Simulation summary

Ca2Zn3Al [Cm, no. 8] by r²SCAN → interband part of Im ε(ω) at a photon energy of 3 eV 8.4, interband part of Im ε(ω) at a photon energy of 5 eV 4.7
La2NiSn3 [Pmm2] by r²SCAN → interband part of Im ε(ω) at a photon energy of 0.5 eV 37, interband part of Im ε(ω) at a photon energy of 0.75 eV 38, interband part of Im ε(ω) at a photon energy of 1 eV 32, interband part of Im ε(ω) at a photon energy of 1.25 eV 35, interband part of Im ε(ω) at a photon energy of 1.5 eV 24, interband part of Im ε(ω) at a photon energy of 2 eV 16
Sr2IrZn2 [C2/m, no. 12] by r²SCAN → interband part of Im ε(ω) at a photon energy of 0.5 eV 49, interband part of Im ε(ω) at a photon energy of 0.75 eV 34, interband part of Im ε(ω) at a photon energy of 1 eV 28, interband part of Im ε(ω) at a photon energy of 1.25 eV 21, interband part of Im ε(ω) at a photon energy of 1.5 eV 18, interband part of Im ε(ω) at a photon energy of 2 eV 17
MnPdAuZn [I-4m2, no. 119] by r²SCAN → interband part of Im ε(ω) at a photon energy of 0.5 eV 45, interband part of Im ε(ω) at a photon energy of 0.75 eV 30, interband part of Im ε(ω) at a photon energy of 1 eV 30, interband part of Im ε(ω) at a photon energy of 1.25 eV 22, interband part of Im ε(ω) at a photon energy of 1.5 eV 17, interband part of Im ε(ω) at a photon energy of 2 eV 13
Hf2Mo2C3 [C2/m] by r²SCAN → interband part of Im ε(ω) at a photon energy of 0.5 eV 46, interband part of Im ε(ω) at a photon energy of 0.75 eV 26, interband part of Im ε(ω) at a photon energy of 1 eV 20, interband part of Im ε(ω) at a photon energy of 1.25 eV 18, interband part of Im ε(ω) at a photon energy of 1.5 eV 16, interband part of Im ε(ω) at a photon energy of 2 eV 18
CaPdBN [P4/nmm, no. 129] by r²SCAN → interband part of Im ε(ω) at a photon energy of 3 eV 11, interband part of Im ε(ω) at a photon energy of 5 eV 4.2
In3Sb2 [P-3m1, no. 164] by r2SCAN+rVV10 → interband part of Im ε(ω) at a photon energy of 0.5 eV 20, interband part of Im ε(ω) at a photon energy of 0.75 eV 32, interband part of Im ε(ω) at a photon energy of 1 eV 41, interband part of Im ε(ω) at a photon energy of 1.25 eV 38, interband part of Im ε(ω) at a photon energy of 1.5 eV 34, interband part of Im ε(ω) at a photon energy of 2 eV 33
Ba2Zn4AlGe3 [P-4m2, no. 115] by r²SCAN → interband part of Im ε(ω) at a photon energy of 3 eV 20, interband part of Im ε(ω) at a photon energy of 5 eV 6.6